First-principles data

Crystal; Symmetry; Theory; Result
C14H14N2O2S; P-1; r2SCAN+rVV10; "2p-projected electron count per N site in the occupied bands 3.4; occupied N 2p band center relative to the valence band maximum -5.49 eV; 3p-projected electron count per S site in the occupied bands 3.7; occupied S 3p band center relative to the valence band maximum -3.60 eV"
BaIn2GaSn; Imm2; DFT (r2SCAN); "4s-projected electron count per Ga site in the occupied bands 1.4; mean energy of the filled gallium 4s states measured from the Fermi level -5.71 eV; 4p-projected electron count per Ga site in the occupied bands 2.1; mean energy of the filled gallium 4p states measured from the Fermi level -3.00 eV; 5s-projected electron count per Sn site in the occupied bands 1.3; mean energy of the filled tin 5s states measured from the Fermi level -7.74 eV"
C3H5N5O2; C2/c; r2SCAN+rVV10; "2p-projected electron count per C site in the occupied bands 2.2; occupied C 2p band center relative to the valence band maximum -6.46 eV; 1s-projected electron count per H site in the occupied bands 0.5; occupied H 1s band center relative to the valence band maximum -7.03 eV; 2p-projected electron count per O site in the occupied bands 4.6; occupied O 2p band center relative to the valence band maximum -4.22 eV"
Mg3Pt2Ge3; Cmcm; DFT (r2SCAN); "5d-projected electron count per Pt site in the occupied bands 9.1; mean energy of the filled platinum 5d states measured from the Fermi level -4.20 eV; 4s-projected electron count per Ge site in the occupied bands 1.6; mean energy of the filled germanium 4s states measured from the Fermi level -9.10 eV; 4p-projected electron count per Ge site in the occupied bands 3.4; mean energy of the filled germanium 4p states measured from the Fermi level -3.73 eV"
Mg2AlSbO6; R3; DFT (r2SCAN); "3p-projected electron count per Al site in the occupied bands 0.7; occupied Al 3p band center relative to the valence band maximum -3.60 eV; 5s-projected electron count per Sb site in the occupied bands 0.7; occupied Sb 5s band center relative to the valence band maximum -7.75 eV; 5p-projected electron count per Sb site in the occupied bands 1.1; occupied Sb 5p band center relative to the valence band maximum -4.42 eV"
MnTiS4; P2/m; r2SCAN+rVV10; "3d-projected electron count per Mn site in the occupied bands 5.3; occupied Mn 3d band center relative to the valence band maximum -3.78 eV; 3d-projected electron count per Ti site in the occupied bands 2.6; 3p-projected electron count per S site in the occupied bands 4.5; occupied S 3p band center relative to the valence band maximum -3.23 eV"
Nd2Ni12As7; P-6; DFT (r2SCAN); "5d-projected electron count per Nd site in the occupied bands 2.5; mean energy of the filled neodymium 5d states measured from the Fermi level -3.17 eV; 3d-projected electron count per Ni site in the occupied bands 8.9; mean energy of the filled nickel 3d states measured from the Fermi level -2.04 eV; 4s-projected electron count per As site in the occupied bands 1.6; mean energy of the filled arsenic 4s states measured from the Fermi level -12.46 eV"
VOF2; P3_1; r2SCAN+U; "3d-projected electron count per V site in the occupied bands 2.9; occupied V 3d band center relative to the valence band maximum -3.45 eV; 2p-projected electron count per O site in the occupied bands 4.6; occupied O 2p band center relative to the valence band maximum -3.50 eV; 2p-projected electron count per F site in the occupied bands 5.6; occupied F 2p band center relative to the valence band maximum -4.58 eV"
InGa2Sn2; I4/mmm; DFT (r2SCAN); "4p-projected electron count per Ga site in the occupied bands 2.1; mean energy of the filled gallium 4p states measured from the Fermi level -3.64 eV; 5s-projected electron count per Sn site in the occupied bands 1.4; mean energy of the filled tin 5s states measured from the Fermi level -6.87 eV; 5p-projected electron count per Sn site in the occupied bands 2.3; mean energy of the filled tin 5p states measured from the Fermi level -3.38 eV"
MgCr2O6; Amm2; r2SCAN+U; "3d-projected electron count per Cr site in the occupied bands 3.9; occupied Cr 3d band center relative to the valence band maximum -3.58 eV; 2p-projected electron count per O site in the occupied bands 4.8; occupied O 2p band center relative to the valence band maximum -2.88 eV"
Ce2TaNbN6; P2_1/c; DFT (r2SCAN); "4d-projected electron count per Nb site in the occupied bands 2.7; occupied Nb 4d band center relative to the valence band maximum -3.75 eV; 2p-projected electron count per N site in the occupied bands 4.0; occupied N 2p band center relative to the valence band maximum -2.66 eV"
C2H6TeI2; C2/c; r2SCAN+rVV10; "5p-projected electron count per I site in the occupied bands 5.4; occupied I 5p band center relative to the valence band maximum -1.20 eV"
CaSnIrO6; P-31c; DFT (r2SCAN); "2p-projected electron count per O site in the occupied bands 4.9; occupied O 2p band center relative to the valence band maximum -2.88 eV"
PbReO4Cl; Pmn2_1; DFT (r2SCAN); "6s-projected electron count per Pb site in the occupied bands 1.9; occupied Pb 6s band center relative to the valence band maximum -5.20 eV; 6p-projected electron count per Pb site in the occupied bands 0.8; occupied Pb 6p band center relative to the valence band maximum -2.68 eV; 5d-projected electron count per Re site in the occupied bands 3.9; occupied Re 5d band center relative to the valence band maximum -4.76 eV"
Ta3Mo; Immm; DFT (r2SCAN); "5d-projected electron count per Ta site in the occupied bands 4.0; mean energy of the filled tantalum 5d states measured from the Fermi level -1.95 eV; 4d-projected electron count per Mo site in the occupied bands 5.4; mean energy of the filled molybdenum 4d states measured from the Fermi level -1.99 eV"
TiVCu; P4/nmm; DFT (r2SCAN); "3d-projected electron count per Ti site in the occupied bands 3.0; mean energy of the filled titanium 3d states measured from the Fermi level -1.69 eV; 3d-projected electron count per V site in the occupied bands 4.0; mean energy of the filled vanadium 3d states measured from the Fermi level -1.52 eV; 3d-projected electron count per Cu site in the occupied bands 9.7; mean energy of the filled copper 3d states measured from the Fermi level -3.50 eV"